Simulation summary

monoclinic CrCsP₂S₃Se₄ (C2, No. 5); r²SCAN+rVV10; P–S nearest-neighbor distance 2.02 Å; P–Se nearest-neighbor distance 2.18 Å; Cr–S nearest-neighbor distance 2.43 Å; Cs–S nearest-neighbor distance 3.55 Å
triclinic C₇H₉Cl₄Hg₂NO (P1̄, No. 2), (1̄11) surface, H termination above H and H; r²SCAN+rVV10; surface energy per unit area 0.16 J m-2